1. Ga3P2As (P3m1): GFN1-xTB (tight binding) conventional cell volume (Z = 1) 137.7 Å³
2. InSbS2Se (P21/m): r2SCAN+D3(BJ)-ATM volume of the conventional unit cell (10 atoms) 266.2 Å³
3. CoCuSi2 (Pmc21): DFT-PBEsol unit cell volume (Z = 2) 97.26 Å³
4. Pb$_2$Sn$_2$ZnS$_5$ (No. 160): MACE-MPA-0 (machine-learned potential) (remark: doubtful: it relaxed to a cell whose proportions differ from the given one's by over 8%) unit cell volume (hexagonal axes) 763.1 Å³, number of formula units Z 3
5. CSi$_{13}$ (No. 146): DFT (LDA) cell volume V (hexagonal axes) 747.4 Å³, number of formula units Z 3
6. Tl$_6$TeI$_4$ (No. 128): DFT-r2SCAN cell volume 874.3 Å³, number of atoms in the cell 22, volume per atom 39.74 Å³
7. Ag$_3$Si (No. 12): DFT-r2SCAN cell volume V 268.2 Å³, number of atoms in the cell 16, volume per atom 16.76 Å³
8. AgH (silver monohydride) (No. 194): DFT-HSE06 unit-cell volume 42.22 Å³, number of atoms in the cell 4
9. BaFeTe$_3$ (No. 41): r2SCAN+rVV10 cell volume V 652.8 Å³, number of formula units Z 4
10. (NH4)3RbSn4Cl12 (P1): r2SCAN+rVV10 cell volume V 638.1 Å³, number of atoms in the cell 32
11. Ta$_4$Rh$_3$Au (No. 139): DFT-HSE06 unit cell volume (16 atoms) 253.2 Å³
12. Pb$_4$Ge$_3$Sn (No. 160): HSE12 unit-cell volume (hexagonal axes, 24 atoms) 792.8 Å³, volume per atom 33.03 Å³
13. Si$_2$PS$_3$ (No. 10): HSE06+D3 unit-cell volume 254.5 Å³, number of atoms in the cell 12
14. Ni$_2$Cd$_3$ (No. 164): DFT-r2SCAN cell volume V (Z = 1) 86.15 Å³, volume per atom 17.23 Å³
15. CsAu$_2$As (No. 92): DFT-r2SCAN volume of the unit cell 573.0 Å³, number of formula units Z 4
16. V2WCr2As4 (C2/m): DFT-PBEsol unit cell volume 266.4 Å³, number of atoms in the cell 18
17. C$_{14}$H$_{18}$Br$_2$At$_2$N$_2$ (No. 2): PET-MAD-S 1.6 (machine-learned potential) volume of the unit cell 529.8 Å³, number of formula units Z 1
18. cubic ScPb2TaO6 (Fm-3m): DFT-r2SCAN volume of the unit cell (Z = 4) 540.5 Å³
19. galena (PbS) (Fm-3m): PET-OMat-S (machine-learned potential) unit cell volume 216.4 Å³, number of formula units Z 4
20. TiGe$_2$TaO$_6$ (No. 225): DFT-PBEsol cell volume V 479.5 Å³, number of atoms in the cell 40
21. Cd$_2$Hg$_3$Te$_5$ (No. 160): r2SCAN+SOC unit cell volume (hexagonal axes, 30 atoms) 1056 Å³
22. Rb$_2$TeO$_2$F$_4$ (No. 12): SevenNet-0 (machine-learned potential) volume of the conventional unit cell 327.1 Å³, number of formula units Z 2, volume per atom 18.17 Å³
23. MgZrRuRh (No. 216): DFT-r2SCAN volume of the conventional unit cell 256.7 Å³, number of atoms in the cell 16
24. MgHgSe$_2$ (No. 31): DFT-HSE06 volume of the conventional unit cell 205.8 Å³, number of formula units Z 2, volume per atom 25.72 Å³